{"formula": "CaBi₂TaO₈", "sg": "Cmmm, no. 65", "xc": "r2SCAN meta-GGA", "energy above hull [meV/atom]": 96, "cohesive energy [eV/atom]": 5.10, "states at Fermi level [per eV per atom]": 0.15, "unenhanced Sommerfeld coefficient [mJ/(mol K²)]": 4.3, "density [g/cm³]": 7.68, "formation energy with spin-orbit coupling [eV/atom]": -1.908}
{"formula": "Nb₄CoGe", "sg": "P4/mcc, no. 124", "xc": "r2SCAN meta-GGA", "energy above hull [meV/atom]": 34, "cohesive energy [eV/atom]": 5.99, "states at Fermi level [per eV per atom]": 0.81, "unenhanced Sommerfeld coefficient [mJ/(mol K²)]": 11.52, "density [g/cm³]": 8.53}
{"formula": "Y₂ScZn₂", "sg": "Immm, no. 71", "xc": "r2SCAN meta-GGA", "energy above hull [meV/atom]": 77, "cohesive energy [eV/atom]": 3.29, "states at Fermi level [per eV per atom]": 0.94, "unenhanced Sommerfeld coefficient [mJ/(mol K²)]": 11.15, "density [g/cm³]": 4.86}
{"formula": "Tl₃CrSe₄", "sg": "I4̄3m, no. 217", "xc": "r2SCAN+rVV10", "energy above hull [meV/atom]": 90, "cohesive energy [eV/atom]": 3.16, "states at Fermi level [per eV per atom]": 0.18, "unenhanced Sommerfeld coefficient [mJ/(mol K²)]": 3.28, "density [g/cm³]": 7.24, "formation energy with spin-orbit coupling [eV/atom]": -0.407}
{"formula": "BaPt₃Ga₅", "sg": "Cmcm, no. 63", "xc": "r2SCAN meta-GGA", "energy above hull [meV/atom]": 26, "cohesive energy [eV/atom]": 4.43, "states at Fermi level [per eV per atom]": 0.37, "unenhanced Sommerfeld coefficient [mJ/(mol K²)]": 7.92, "density [g/cm³]": 10.15, "formation energy with spin-orbit coupling [eV/atom]": -0.717}
{"formula": "YCrGa₅", "sg": "P4/mmm, no. 123", "xc": "r2SCAN meta-GGA", "energy above hull [meV/atom]": 54, "cohesive energy [eV/atom]": 3.45, "states at Fermi level [per eV per atom]": 0.35, "unenhanced Sommerfeld coefficient [mJ/(mol K²)]": 5.74, "density [g/cm³]": 6.33}
{"formula": "Ba₂Pt₄AuAs₃", "sg": "P4̄m2, no. 115", "xc": "r2SCAN meta-GGA", "energy above hull [meV/atom]": 111, "cohesive energy [eV/atom]": 4.62, "states at Fermi level [per eV per atom]": 0.43, "unenhanced Sommerfeld coefficient [mJ/(mol K²)]": 10.1, "density [g/cm³]": 11.47, "formation energy with spin-orbit coupling [eV/atom]": -0.709}
{"formula": "BaMg₃Ge₂", "sg": "C2/m, no. 12", "xc": "r2SCAN meta-GGA", "energy above hull [meV/atom]": 48, "cohesive energy [eV/atom]": 2.95, "states at Fermi level [per eV per atom]": 0.32, "unenhanced Sommerfeld coefficient [mJ/(mol K²)]": 4.56, "density [g/cm³]": 4.01}
{"formula": "Cs₃LiCd₂F₉", "sg": "P3̄m1, no. 164", "xc": "r2SCAN meta-GGA", "energy above hull [meV/atom]": 33, "cohesive energy [eV/atom]": 3.53, "states at Fermi level [per eV per atom]": 0.21, "unenhanced Sommerfeld coefficient [mJ/(mol K²)]": 7.7, "density [g/cm³]": 5.27}
{"formula": "SrLa3Co2Ti2O12", "sg": "C222", "xc": "r2SCAN+U", "energy above hull [meV/atom]": 44, "states at Fermi level [per eV per atom]": 0.25, "unenhanced Sommerfeld coefficient [mJ/(mol K²)]": 11.8, "density [g/cm³]": 6.27}
{"formula": "Pd8Ag2Al", "sg": "C2/m", "xc": "r2SCAN meta-GGA", "energy above hull [meV/atom]": 17, "cohesive energy [eV/atom]": 4.09, "states at Fermi level [per eV per atom]": 0.77, "unenhanced Sommerfeld coefficient [mJ/(mol K²)]": 20.0, "density [g/cm³]": 10.9}
{"formula": "Ta₅Nb₂W", "sg": "Pbam, no. 55", "xc": "r2SCAN meta-GGA", "energy above hull [meV/atom]": 64, "cohesive energy [eV/atom]": 7.55, "states at Fermi level [per eV per atom]": 0.97, "unenhanced Sommerfeld coefficient [mJ/(mol K²)]": 18.40, "density [g/cm³]": 14.82, "formation energy with spin-orbit coupling [eV/atom]": 0.028}
{"formula": "La₂Te₅", "sg": "Cmcm, no. 63", "xc": "r2SCAN+rVV10", "energy above hull [meV/atom]": 0.0, "cohesive energy [eV/atom]": 4.42, "states at Fermi level [per eV per atom]": 0.18, "unenhanced Sommerfeld coefficient [mJ/(mol K²)]": 2.87, "density [g/cm³]": 6.77, "formation energy with spin-orbit coupling [eV/atom]": -1.416}
{"formula": "Tl₃InSn₃S₈", "sg": "R3̄m, no. 166", "xc": "r2SCAN+rVV10", "energy above hull [meV/atom]": 49, "cohesive energy [eV/atom]": 3.50, "states at Fermi level [per eV per atom]": 0.52, "unenhanced Sommerfeld coefficient [mJ/(mol K²)]": 18.3, "density [g/cm³]": 5.92, "formation energy with spin-orbit coupling [eV/atom]": -0.494}
{"formula": "HfTa₈Nb₂", "sg": "C2/m, no. 12", "xc": "r2SCAN meta-GGA", "energy above hull [meV/atom]": 46, "cohesive energy [eV/atom]": 7.50, "states at Fermi level [per eV per atom]": 1.34, "unenhanced Sommerfeld coefficient [mJ/(mol K²)]": 34.6, "density [g/cm³]": 14.87, "formation energy with spin-orbit coupling [eV/atom]": 0.038}
{"formula": "CeZnSbO", "sg": "P4/nmm, no. 129", "xc": "r2SCAN meta-GGA", "energy above hull [meV/atom]": 0.0, "cohesive energy [eV/atom]": 4.59, "states at Fermi level [per eV per atom]": 0.03, "unenhanced Sommerfeld coefficient [mJ/(mol K²)]": 0.28, "density [g/cm³]": 6.80, "formation energy with spin-orbit coupling [eV/atom]": -1.880}